First-principles data

Within HSE, Cs3KAuCl3 (#123) is found to have an enthalpy of formation of -1.60 eV atom⁻¹.
Cs2RbPuO5 (Immm) was studied in r²SCAN, where its enthalpy of formation equals -2.24 eV atom⁻¹.
Within r2SCAN+rVV10, Mo2OF8 (C2/m) (remark: doubtful: the cells may be in different spin or electronic states, so their differences needn't come from the stated change) is found to have an enthalpy of formation of -2.62 eV atom⁻¹.
Mn2InAl (P4/mmm) was studied in optB86b-vdW (remark: doubtful: the cells may differ in a second way, such as a distortion that only some of them made, so their differences needn't come from the stated change), where its enthalpy of formation equals 0.01 eV atom⁻¹.
Within BEEF-vdW, NaInTe2 (I4/mcm) is found to have an enthalpy of formation of -0.58 eV atom⁻¹.
Within r²SCAN, Cu2GaF6 (#58) is found to have an enthalpy of formation of -2.13 eV atom⁻¹.
Within r²SCAN, ScZr3Al8 (P3m1) is found to have an enthalpy of formation of -0.58 eV atom⁻¹.
Within r²SCAN, NbTa2Ge2Si4 (#42) is found to have an enthalpy of formation of -0.30 eV atom⁻¹.
Within r2SCAN+D3(BJ), Bi2STeBr2 (#156) is found to have an enthalpy of formation of -0.68 eV atom⁻¹.
Ca4Ga6O12S (I-43m) was studied in SevenNet-l3i5+D3(BJ) (machine-learned potential), where its enthalpy of formation equals -2.26 eV atom⁻¹.
Within r2SCAN+rVV10, Pd2Se (#62) is found to have an enthalpy of formation of -0.19 eV atom⁻¹.
Within HSE06+D3(BJ), C6H8Al2O4 (#2) (remark: doubtful: it includes the strain energy of another functional's geometry) is found to have an enthalpy of formation of -0.78 eV atom⁻¹.